Computed values

Calculations on SiGe (Pmma) with PBE yield a volume of the conventional unit cell of 176.8 Å³ and a number of atoms in the cell of 8.
With SCAN+rVV10, we obtain for TlSnSbBr6 (P312) a volume of the conventional unit cell (9 atoms) of 329.8 Å³.
Calculations on Ba2O (barium oxide) (Ibam) with HSE06 yield a volume of the conventional unit cell (12 atoms) of 602.5 Å³.
Calculations on KN3 (potassium nitride) (R-3m) with PET-MAD-S 1.6 (machine-learned potential) yield a volume of the conventional unit cell (hexagonal axes) of 247.1 Å³, a number of atoms in the cell of 12 and a volume per atom of 20.59 Å³.
With HSE06, we obtain for CaPo (Fm-3m) a volume of the conventional unit cell of 279.6 Å³, a number of atoms in the cell of 8 and a volume per atom of 34.95 Å³.
With MACE-MPA-0 (machine-learned potential), we obtain for the Zn-La compound ZnLa2 (P4/mmm) a volume of the conventional unit cell of 179.2 Å³ and a number of formula units Z of 2.
With LDA, we obtain for the Ti-Ag-Cu compound Ti2AgCu (P4mm) a volume of the conventional unit cell of 58.52 Å³, a number of formula units Z of 1 and a volume per atom of 14.63 Å³.
Calculations on MgHg2ZnTe4 (magnesium mercury zinc telluride) (P-4m2) with r²SCAN yield a volume of the conventional unit cell of 265.6 Å³, a number of atoms in the cell of 8 and a volume per atom of 33.21 Å³.
Calculations on Ta2CuZn3 (P63/mmc) with r²SCAN yield a volume of the conventional unit cell of 171.2 Å³, a number of atoms in the cell of 12 and a volume per atom of 14.27 Å³.
Calculations on chalcopyrite CuBSe2 with HSE06 yield a volume of the conventional unit cell (Z = 4) of 271.3 Å³.
Calculations on Ca3Ni6Zn2 (Im-3m) with r²SCAN yield a volume of the conventional unit cell of 692.6 Å³ and a number of atoms in the cell of 44.
With r²SCAN, we obtain for the Ti-Ta-Ni compound Ti3TaNi2 (P4/mmm) a volume of the conventional unit cell of 88.74 Å³ and a number of atoms in the cell of 6.
Calculations on InNbO4 (Cc) with SevenNet-0 (machine-learned potential) yield a volume of the conventional unit cell (Z = 8) of 614.9 Å³.
Calculations on the Fe-Pt-Mn-Ni compound FePtMn3Ni3 (Pm) with PBEsol yield a volume of the conventional unit cell of 94.59 Å³ and a number of atoms in the cell of 8.
Calculations on MnTe (manganese telluride) (Cmcm) with PBEsol yield a volume of the conventional unit cell (Z = 4) of 165.7 Å³.
With PET-MAD-S 1.6 (machine-learned potential), we obtain for the Ir-Cu-Pd compound Ir2Cu2Pd (C2/m) a volume of the conventional unit cell of 134.7 Å³ and a number of formula units Z of 2.
Calculations on InAlN2 (indium aluminum nitride) (Cm) with r²SCAN yield a volume of the conventional unit cell (16 atoms) of 205.2 Å³.
With rev-vdW-DF2, we obtain for Al2Te5 (aluminum telluride) (C2/m) a volume of the conventional unit cell (Z = 2) of 449.7 Å³.
Calculations on Fe2Pd6Cu (Fmmm) with r²SCAN yield a volume of the conventional unit cell (Z = 4) of 508.0 Å³.
With r²SCAN, we obtain for PdPtPI (P3m1) a volume of the conventional unit cell (Z = 1) of 80.47 Å³.
With MACE-MPA-0 (machine-learned potential), we obtain for Mg2Hg3Zn3S8 (P3m1) a volume of the conventional unit cell (16 atoms) of 374.4 Å³.
With PBEsol, we obtain for alpha-Zn3P2 a volume of the conventional unit cell (Z = 8) of 712.7 Å³.
With PET-OMAD-S (machine-learned potential), we obtain for the La-Ag-Zn compound LaAg2Zn2 (Fmmm) a volume of the conventional unit cell (20 atoms) of 401.8 Å³.
With HSE06+D3, we obtain for AlCdSbSe (R3m) a volume of the conventional unit cell (hexagonal axes) of 333.0 Å³, a number of atoms in the cell of 12 and a volume per atom of 27.75 Å³.